First-principles data

Formula & Space group & Theory & Result \\
\hline
Sr5Pt4 & Pnma, No. 62 & DFT-r2SCAN & volume of the conventional unit cell (Z = 4) 1003 Å³ \\
Au5Cu3 & P4/mmm, No. 123 & MACE-MPA-0 (machine-learned potential) & unit cell volume 127.0 Å³; number of atoms in the cell 8; volume per atom 15.88 Å³ \\